DFT results

Mg₃RhAg₂, (101) thin film, thickness ≈ 9 Å, indices referred to the ordered cell / HSE06 hybrid DFT (remark: doubtful) / density of states within about 0.2 eV of the Fermi energy: 0.341 states/eV per atom
BaCd₂₆OS₂₆ (space group Fm-3m) / r²SCANh / magnetization M: 0.00 μB/atom
gamma′-Ni₃Al (space group Pm-3m), uniaxial [001] strain of +1% / vdW-DF2 / frequency of the lowest Γ-point optical mode (negative values denote imaginary frequencies): 168.1 cm⁻¹
ReAlPb (space group I4mm) / DFT (PBEsol) / frequency of the lowest Γ-point optical mode (negative values denote imaginary frequencies): 104.2 cm⁻¹
α-CaF₂ (110) on a cubic Si (110) substrate, fit 2 / r²SCAN+rVV10 / work of separation: 0.898 J/m^2 / smallest cross-interface atomic separation: 1.79 Å / interface dipole Δ: -3.40 eV
HfTiN₂ (space group P4/mmm) / r2SCAN meta-GGA / square root of the per-axis mean-square displacement (MSD) of Hf at 298 K: 0.049 Å / square root of the per-axis mean-square displacement (MSD) of Ti at 298 K: 0.073 Å / square root of the per-axis mean-square displacement (MSD) of N at 298 K: 0.061 Å
Ca₂Pd₃GaGe₄ (space group P-4m2) / r2SCAN meta-GGA (remark: metallic, and in good metals electrons carry most of the heat) / longitudinal elastic wave velocity (vl): 4.25 km/s / minimum phonon thermal conductivity: 0.61 W/mK
RbKHg₂Br₆ (space group R3) / r²SCAN+rVV10 / cell volume per atom: 32.5 A^3/atom
MgCd4S3Te2 (space group R3m), on the lattice of MgZn4S3Te2 / DFT (PBEsol) / frequency of the lowest Γ-point optical mode (negative values denote imaginary frequencies): -37.58 cm⁻¹
AlAs₀.₅Sb₀.₅–In₀.₁₈₇₅Ga₀.₈₁₂₅As₀.₃₇₅Sb₀.₆₂₅ heterointerface on a (001) InAs₀.₅₆₂₅P₀.₄₃₇₅ substrate / HSE06 with spin–orbit coupling / conduction-band edge of In₀.₁₈₇₅Ga₀.₈₁₂₅As₀.₃₇₅Sb₀.₆₂₅ above that of AlAs₀.₅Sb₀.₅: -0.483 eV / valence-band edge of AlAs₀.₅Sb₀.₅ above that of In₀.₁₈₇₅Ga₀.₈₁₂₅As₀.₃₇₅Sb₀.₆₂₅: -0.558 eV / theoretical band gap Eg of AlAs₀.₅Sb₀.₅: 1.465 eV / theoretical band gap Eg of In₀.₁₈₇₅Ga₀.₈₁₂₅As₀.₃₇₅Sb₀.₆₂₅: 0.424 eV
Sr₃YFe₄Sn₁₂ (space group Pm-3n), double counting: fixed, bands: pbesol, kelvin: 600 / PBEsol+DMFT at 600 K with a fixed double counting, paramagnetic / DMFT-calculated electronic gap of the paramagnet: 0.0 eV / DMFT mass enhancement 1/Z: 2.20 / Sommerfeld parameter γ per f.u. in dynamical mean-field theory (DMFT): 115.3 mJ/(mol K²) / largest screened local moment along one axis from paramagnetic DMFT: 1.15 μB / largest single-axis instantaneous local moment from dynamical mean-field theory: 2.00 μB
colquiriite LiCaAlF₆ / LAK / E_f: -3.95 eV per atom
CoIn₂SnO₆ (space group R3) / r²SCAN+U / site-averaged Co spin moment (incl. induced contributions): 3 μB
Y₂GaSnGe (space group Pmmn) / r2SCAN meta-GGA / CIELAB lightness L*: 78 / a* (CIELAB colour): 1 / color parameter b*: 3 / chroma C*: 3
TlMnVF₆ (space group C2) / r²SCAN+U / Curie point: 11 K / mean-field ordering temperature: 31 K / θCW: 22 K / magnon band width: 11 meV
tetragonal spinel ZnMn₂O₄ / r²SCAN+U / distance to the convex hull: 0.0 meV/atom / density: 5.24 g/cc; vs measured: density = 5.18 g/cm³ (hetaerolite)
VW₇ (space group P4/mmm) / r2SCAN meta-GGA / real part of the dielectric constant at a wavelength of 633 nm: -0.98 / imaginary relative permittivity (2nk) at 633 nm: 25
Sr3LuCrO6 (space group R-3c) / r²SCAN+U / hole effective mass mh* in the (001) plane: 14 m0 / hole mass parallel to the c-axis: 9.0 m0
Tl₃La₂PuTe₆ (space group C2/m) / r²SCAN+rVV10 / hole mass 4° off the ab-plane normal: 0.36 m0 / m*h,b: 0.50 m0 / m* of holes at 4° from the a-axis: 0.52 m0
TiSn (space group Pnma) / r2SCAN meta-GGA / density of states at the Fermi level: 0.31 per eV per atom
RhNiCu (space group P3m1) / HSE06 hybrid DFT / cell volume per atom: 12.6 A^3/atom
La₃SbAs₂ (space group Immm) / r2SCAN meta-GGA / density: 6.023 g/cc / mean nearest-neighbour (NN) spacing: 3.109 Å / unit-cell edge length a: 4.456 Å / b: 6.343 Å / c-axis length: 13.43 Å / average distance from the Sb site to its 6 nearest neighbors: 3.222 Å
Ge₃O₄ (space group P2₁/c), uniaxial [001] strain of -0.75% / r²SCAN+rVV10 / longest Ge–neighbour distance in the first coordination sphere: 1.927 Å / mean lateral strain ε_lat: 0.326 %
C₁₅H₁₀Cl₃HgN₃O (space group P-1) / r²SCAN+rVV10 / N 2p PDOS per atom integrated over occupied states: 3.4 / nitrogen 2p band centre (filled states only, valence band top at zero): -5.16 eV / H 1s PDOS per atom integrated over occupied states: 0.7 / hydrogen 1s band centre (filled states only, valence band top at zero): -6.33 eV / Cl 3p PDOS per atom integrated over occupied states: 5.4 / chlorine 3p band centre (filled states only, valence band top at zero): -2.80 eV